Calculated properties

tetragonal AgHg2InTe4 [I-42m, tetragonal] | r2SCAN+rVV10 | mean on site force constant (Ag): 52 N/m | mean on site force constant (Hg): 61 N/m | mean on site force constant (In): 111 N/m | mean on site force constant (Te): 105 N/m
Ce2ONS [P3m1] | DFT (r2SCAN) | nearest neighbours (Ce–N): 2.30 Å | nearest neighbours (Ce–O): 2.34 Å | nearest neighbours (Ce–S): 2.98 Å
monoclinic WPS5 [C2/c, monoclinic] | DFT-PBEsol | density of states within about 0.4 eV of the Fermi level: 0.357 states/eV per atom
olivine MgNiSiO4 | r2SCAN+U | volume: 10.2 Å³ per atom
tetragonal NbPd12In3 [P4/mmm, tetragonal] | DFT (r2SCAN) | resistivity times mean free path along worst axis: 49.0 ×10⁻¹⁶ Ω m²
cubic TiRuRhAl [F-43m, cubic], T/K = 300 | DFT (r2SCAN) | frequency below which heat is carried (50%): 126 cm-1 | frequency below which heat is carried (90%): 224 cm-1
trigonal LiSrPuCl6 [P-31c, trigonal] | r2SCAN+U | mean Bader basin volume (Li): 3.8 Å³ | mean Bader basin volume (Sr): 19.4 Å³ | mean Bader basin volume (Pu): 20.5 Å³ | mean Bader basin volume (Cl): 34.5 Å³
Al0.4375Ga0.5625As0.6875P0.3125/In0.625Al0.375P on GaAs(001) | HSE06 + SOC | electron barrier from the first layer into the second: 0.018 eV | hole barrier from the first layer into the second: 0.285 eV | calculated first layer's gap: 1.882 eV | calculated second layer's gap: 2.185 eV
tetragonal Ca4PbO5 [I4/m, tetragonal] | the study of doping limits (r2SCAN, against HSE06's band edges) | p-type doping limit above the valence-band top: -0.03 eV | n-type doping limit below the conduction-band bottom: 2.46 eV
rhombohedral Eu2SnBr6 [R-3m, rhombohedral] | r2SCAN+rVV10 | nearest neighbours (Eu–Br): 3.01 Å | nearest neighbours (Sn–Br): 3.01 Å
cubic Co3Al [Fm-3m, cubic] | optPBE-vdW | volume: 11.4 Å³ per atom
PbMg2SeTe2 [P3m1] | DFT (r2SCAN) | volume: 34.7 Å³ per atom